Calculated properties

When simple cubic elemental antimony is calculated with DFT-PBE, the unit cell volume (1 atom) is 30.05 Å³ and the volume per atom is 30.05 Å³.

When V₂CoIn in Immm is calculated with PET-OMat-S (machine-learned potential), the unit cell volume is 114.3 Å³ and the number of atoms in the cell is 8.

We ran r²SCAN+rVV10 on rock-salt hafnium(III) nitride and found that its unit cell volume is 91.41 Å³ and its number of atoms in the cell is 8.

When VZrCN in R3m is calculated with SevenNet-0 (machine-learned potential), the unit cell volume (hexagonal axes) is 129.1 Å³, the number of formula units Z is 3 and the volume per atom is 10.76 Å³.

When CsPbSnI₅ in Fmmm is calculated with DFT (LDA), the unit cell volume is 2369 Å³ and the number of atoms in the cell is 64.

We ran PET-OMat-S (machine-learned potential) on Pt₅NiZn₄ in P4/mmm and found that its unit cell volume (10 atoms) is 143.7 Å³.

We ran HSE03 on HfMn₂Zn₃ in P4/mmm and found that its unit cell volume is 98.52 Å³ and its number of formula units Z is 1.

We ran DFT-PBEsol on Ni2PbO4 in Fd-3m (remark: doubtful) and found that its unit cell volume (56 atoms) is 650.8 Å³.

We ran DFT-r2SCAN on Sr₈Ag₂In in C2/m and found that its unit cell volume (22 atoms) is 909.9 Å³ and its volume per atom is 41.36 Å³.

When Nb₃B₄ in Immm is calculated with DFT-PBEsol, the unit cell volume (Z = 2) is 144.1 Å³ and the volume per atom is 10.29 Å³.

When CdHgTe₂ in R3m is calculated with Stillinger-Weber (force field), the unit cell volume (hexagonal axes) is 812.2 Å³ and the number of formula units Z is 6.

When CuAuSn in I4/mmm is calculated with DFT-PBE, the unit cell volume is 225.1 Å³ and the number of atoms in the cell is 12.

We ran PBE+D3(BJ) on Ga2B3N4Sb in R3m and found that its unit cell volume (hexagonal axes, Z = 3) is 303.8 Å³.

We ran r²SCANh on lead(II) disulfate in C2/c and found that its unit cell volume is 736.4 Å³ and its number of formula units Z is 4.

We ran AM05 on PtCuAgZn in P4mm and found that its unit cell volume (Z = 1) is 55.88 Å³.

We ran BLYP on TiGeO₄ in F4̄3m and found that its unit cell volume is 571.4 Å³ and its number of atoms in the cell is 24.

We ran DFT-r2SCAN on TiNi₃Si₂ in C2/m and found that its unit cell volume (Z = 6) is 443.1 Å³.

We ran PET-OMAD-S (machine-learned potential) on Ga₇P₂As₅ in R3m and found that its unit cell volume (hexagonal axes) is 921.1 Å³ and its number of formula units Z is 3.

When Ca₂YPbH₄ in P4/mmm is calculated with DFT-r2SCAN, the unit cell volume is 131.4 Å³ and the number of formula units Z is 1.

When ScMo₅ in C2/m is calculated with DFT-HSE06, the unit cell volume is 192.7 Å³, the number of atoms in the cell is 12 and the volume per atom is 16.06 Å³.

We ran DFT-r2SCAN on LaIrSn in P6̄2m and found that its unit cell volume (9 atoms) is 207.5 Å³ and its volume per atom is 23.06 Å³.

We ran GFN1-xTB (tight binding) on bulk Janus 3R-MoSSe (remark: doubtful: it relaxed to a cell whose proportions differ from the given one's by over 8%) and found that its unit cell volume (hexagonal axes) is 167.7 Å³, its number of formula units Z is 3 and its volume per atom is 18.64 Å³.

We ran rev-vdW-DF2 on La₃Si₂ in P4/mbm and found that its unit cell volume is 273.8 Å³ and its number of atoms in the cell is 10.

We ran DFT-PBEsol on Ti2NbCu12 in I4/m and found that its unit cell volume (30 atoms) is 369.7 Å³ and its volume per atom is 12.32 Å³.